Computed values

CaBeP (P63/mmc); r²SCAN; total magnetic moment 0.00 μB per formula unit
H2Br3 (P-1); r2SCAN+rVV10; total spin moment 0.00 μB per formula unit
L21 Ir2MnAl; r²SCAN; magnetic moment 0.00 μB/formula unit
CaAcNi4 (P6/mmm); r²SCAN (remark: the magnetic order is undecided); magnetic moment 0.00 μB/formula unit
Sr3Os2O9 (R-3m); r²SCAN; net moment 0.00 μB/formula unit
WC-type VN; r²SCAN; total magnetic moment 0.00 μB/formula unit
Th2Si (I4/mcm); r²SCAN; total spin moment per formula unit 0.00 μB
Mg14ZnCrO16 (Pmmm); r2SCAN+U; total magnetic moment per formula unit 4.00 μB
Tc2Ir7C (P3m1); r²SCAN; magnetic moment 0.00 μB/formula unit
HgV4O10 (C2/m); r²SCAN (remark: the magnetic order is undecided); net moment 1.00 μB/formula unit
Sc11Mn3Os (Fm-3m); PBE (remark: another spin order may be lower); total spin moment 5.07 μB per formula unit
BaAu2SiS4 (I222); r²SCAN; net magnetic moment 0.00 μB per formula unit
MnAu5Al (P4/mmm); HSE06; net magnetic moment 0.00 μB/formula unit
Sc3RhS6 (F222); r2SCAN+rVV10; magnetic moment 0.00 μB/formula unit
Na26Al2P6Te7 (P-3); SCAN; magnetic moment 0.00 μB/formula unit
LiCo2O4 (Imma); r2SCAN+U; net moment per formula unit 0.00 μB
Ba2MgGe2O7 (P-421m); r²SCAN; magnetic moment per formula unit 0.00 μB
BaSbF (Pnma); r2SCAN+rVV10; net moment 0.00 μB/formula unit
Y2Cr3O12 (P1); r2SCAN+U; magnetic moment 0.00 μB/formula unit
CuI (Cmcm); HSE06+D3; total magnetic moment 0.00 μB per formula unit
CuCoO(PO4) (C2/c); r2SCANh; magnetic moment per formula unit 0.00 μB
TbFe2Si2 (I4/mmm); r²SCAN (remark: 4f moments left out); net magnetic moment 5.02 μB per formula unit
Mn4Co2SnSi (P-4m2); r²SCAN (remark: another spin order may be lower); magnetic moment 13.90 μB per formula unit
Mn2Pd3Au6 (C2/m); optB86b-vdW (remark: other calculations of this phase find no net moment); net magnetic moment 8.48 μB/formula unit
MnPd9Cu2 (P4/mmm); r²SCAN; net moment per formula unit 6.02 μB
Y2AgTl (Fm-3m); r²SCAN; net moment 0.00 μB per formula unit
Pt2CoNi (P2/m); RPBE (remark: another spin order may be lower); total magnetic moment 3.23 μB per formula unit
CrNb(P2O7)2 (P1); r2SCAN+U (remark: the magnetic order is undecided); magnetic moment per formula unit 3.0 μB
UMoO6 (P21/c); r²SCAN; magnetic moment per formula unit 0.00 μB
Co3NiCu2 (P-6m2); HSE06 (remark: another spin order may be lower); total magnetic moment 6.32 μB per formula unit
CaMgFe6O10 (Amm2); r²SCAN (remark: another spin order may be lower); magnetic moment 28.00 μB/formula unit
CsTlCr2Cl6 (Cc); r2SCAN+U+rVV10; net magnetic moment per formula unit 0.00 μB